Task: estimate the HSE06 + SOC result for BaGa2Te4 (Cccm).
Answer: intrinsic electrical conductivity in the a direction divided by the relaxation time at 600 K 0.00041 ×10¹⁸ per Ω m s, intrinsic electrical conductivity in the a direction divided by the relaxation time at 900 K 0.017 ×10¹⁸ per Ω m s, intrinsic b-axis conductivity normalised by the relaxation time τ at 600 K 0.00032 ×10¹⁸ per Ω m s, intrinsic b-axis conductivity normalised by the relaxation time τ at 900 K 0.014 ×10¹⁸ per Ω m s, undoped electrical conductivity over relaxation time along the c axis at 600 K 0.00032 ×10¹⁸ per Ω m s and undoped electrical conductivity over relaxation time along the c axis at 900 K 0.013 ×10¹⁸ per Ω m s

Task: estimate the DFT-HSE06 result for La on Ba's site in rhombohedral BaTiO3 (R3m) (remark: further charges may be stable).
Answer: (+/0) defect level above the top of the valence band 3.60 eV and (+/0) defect level below the bottom of the conduction band 0.60 eV

Q: What does r2SCAN+U give for ilmenite-type SnMnO₃?
A: The average QTAIM charge of Mn is 1.55 e, the average QTAIM charge of Sn is 2.52 e and the average QTAIM charge of O is -1.36 e.

Task: estimate the SOGGA result for trigonal In₂ScN₃ (#164).
Answer: hole effective mass m_h* harmonically averaged over directions 0.396 m_e, polycrystalline shear modulus in the Voigt-Reuss-Hill approximation 112.4 GPa, E_VRH 282.5 GPa, elastic stiffness c11 370.2 GPa and elastic stiffness c12 114.8 GPa

Q: What does DFT-r2SCAN give for tetragonal ZnAg₂Y₃ (#123)?
A: The ΔH_f is -0.35 eV atom⁻¹.

Q: What does DFT-r2SCAN give for tetragonal Al₅Co₄Mn(100) surface (#123) (MnCo₄-terminated, with 5 Al beneath)?
A: The WF is 4.16 eV.

Q: What does DFT-HSE06 give for La2NbO5 (C2/m)?
A: The magnetic moment per atom is 0.00 μB per atom.

Task: estimate the r2SCAN+rVV10 result for triclinic C₁₃H₁₀BrN₅O₈ (#1).
Answer: average QTAIM charge of C 0.38 e, average QTAIM charge of H 0.21 e, average QTAIM charge of O -0.68 e, average QTAIM charge of N -0.33 e and average QTAIM charge of Br 0.04 e

Task: estimate the r2SCAN+rVV10 result for K2AgAuCl6 (C2/m).
Answer: calculated band gap E_g 0.41 eV

Q: What does r2SCAN+rVV10 give for amorphous Ge86Ti14 oxide (remark: a learned potential made the glass)?
A: The high-frequency relative permittivity (ε_∞) is 2.80 and the static permittivity ε_s is 6.30.

Q: What does DFT-r2SCAN give for orthorhombic Ru₃ScY₂ (#65)?
A: The orbital-resolved DOS at E_F for Y 4d (eV⁻¹ per Y atom) is 0.41, the orbital-resolved DOS at E_F for Sc 3d (eV⁻¹ per Sc atom) is 0.38 and the orbital-resolved DOS at E_F for Ru 4d (eV⁻¹ per Ru atom) is 0.70.

Q: What does r2SCAN with HSE06 band edges give for substitutional chlorine on the oxygen site in lithium niobite (NbLiO₂)?
A: The (+/0) defect level above the top of the valence band is 1.52 eV, the (+/0) defect level below the bottom of the conduction band is 0.88 eV, the (0/-) defect level above the top of the valence band is 1.92 eV and the (0/-) defect level below the bottom of the conduction band is 0.48 eV.

Task: estimate the DFT-r2SCAN result for orthorhombic VZrP (#62).
Answer: magnitude of the V quadrupole coupling constant 3.40 MHz, highest zero-field quadrupole resonance frequency of the V nuclei 0.728 MHz, EFG tensor eigenvalue V_zz for P -1.16 ×10²¹ V/m² and phosphorus electric field gradient (EFG) asymmetry parameter 0.38

Q: What does r2SCAN + SOC give for electrons in triclinic Sb₂O₈STe (#2)?
A: The 900 K Seebeck coefficient when doped to 1e+18 carriers per cubic centimeter is -755 uV/K, the 900 K Seebeck coefficient when doped to 1e+19 carriers per cubic centimeter is -556 uV/K, the 900 K Seebeck coefficient when doped to 1e+20 carriers per cubic centimeter is -358 uV/K and the 900 K Seebeck coefficient when doped to 1e+21 carriers per cubic centimeter is -159 uV/K.

Q: What does DFT-r2SCAN give for tetragonal RuThSi₃ (#107)?
A: The plasma frequency along the a axis is 3.5 eV and the c-axis plasma frequency is 4.1 eV.

Q: What does DFT (LDA) give for a neutral copper interstitial defect in monoclinic VNaCs₂O₄ (#11) (simulation box of 32 atoms)?
A: The net magnetic moment of the simulation cell (spin only) is 1 μ_B and the maximum spin magnetic moment on a single atom is 0.370 μ_B.

Task: estimate the DFT-r2SCAN result for Zn5Ga7 (C2/m).
Answer: average QTAIM charge of Zn 0.08 e and average QTAIM charge of Ga -0.05 e

Q: What does r2SCAN+rVV10 give for monoclinic PuY₂Rb₃Se₆ (#12)?
A: The ΔH_f is -1.97 eV atom⁻¹.

Q: What does DFT-r2SCAN give for monoclinic AuMg₂Ba₈ (#12)?
A: The magnetic moment per atom is 0.15 μB per atom.

Task: estimate the DFT-r2SCAN result for orthorhombic ZnSr₂O₃ (#62) ((100) in-plane biaxial strain of +2%).
Answer: lowest ω_opt(Γ) (< 0 if imaginary) 60.22 cm-1, direction-averaged optical dielectric constant 3.768 and polarization-averaged long-wavelength refractive index 1.941

Q: What does DFT-r2SCAN give for hexagonal Re₅Er₁₂C₁₅ (#189)?
A: The stiffness matrix element C11 is 296 GPa, the stiffness matrix element C12 is 100 GPa, the stiffness matrix element C13 is 58.4 GPa, the stiffness matrix element C33 is 286 GPa and the stiffness matrix element C44 is 52.5 GPa.

Task: estimate the r2SCAN + SOC result for holes in tetragonal GeS₂ (#122).
Answer: 600 K Seebeck coefficient when doped to 1e+18 carriers per cubic centimeter 784 uV/K, 600 K Seebeck coefficient when doped to 1e+19 carriers per cubic centimeter 586 uV/K, 600 K Seebeck coefficient when doped to 1e+20 carriers per cubic centimeter 390 uV/K and 600 K Seebeck coefficient when doped to 1e+21 carriers per cubic centimeter 203 uV/K

Q: What does DFT-r2SCAN give for Pb2YbSbO6 (C2/m)?
A: The m_e* (14° from [101̄]) is 10 m_e, the m_e* (20° from [101]) is 29 m_e and the conduction-band effective mass along b is 29 m_e.

Task: estimate the DFT-r2SCAN result for tetragonal Cu₂CaGeSi (#107).
Answer: EFG tensor eigenvalue V_zz for Ca 0.44 ×10²¹ V/m², calcium electric field gradient (EFG) asymmetry parameter 0.00, magnitude of the Ca quadrupole coupling constant 0.439 MHz, highest zero-field quadrupole resonance frequency of the Ca nuclei 0.094 MHz, EFG tensor eigenvalue V_zz for Cu 0.10 ×10²¹ V/m² and copper electric field gradient (EFG) asymmetry parameter 0.16